| Compound | Space group | Functional | Reflectance (450 nm) [%] | Reflectance (550 nm) [%] | Reflectance (633 nm) [%] | Reflectance (650 nm) [%] |
|---|---|---|---|---|---|---|
| Ba2Au4Ga3Sn | P-4m2 | r2SCAN | 61 | 66 | 67 | 66 |
| MgCu2In2 | P-3m1 | r2SCAN | 71 | 65 | 57 | 56 |
| Ca2Pt6ZnB | R-3m | r2SCAN | 54 | 52 | 56 | 56 |
| Ba2Pt2Sn | Immm | r2SCAN | 46 | 51 | 52 | 51 |
| BaMgAgAl | R3m | r2SCAN | 42 | 42 | 58 | 58 |
| PtRhTe2 | Amm2 | r2SCAN | 51 | 53 | 54 | 54 |
| Mn2TaAl | P4/mmm | r2SCAN | 50 | 47 | 50 | 50 |
| ScTaPt6 | P4/mmm | r2SCAN | 60 | 57 | 58 | 57 |
| Y4InGa12 | Im-3m | r2SCAN | 66 | 71 | 71 | 70 |
| Rh2IrSn4 | C2/m | r2SCAN | 44 | 49 | 52 | 52 |
| Hf2Co3Zn | R-3m | r2SCAN | 57 | 56 | 59 | 59 |
| ScNbNi6 | Pmm2 | r2SCAN | 56 | 58 | 60 | 60 |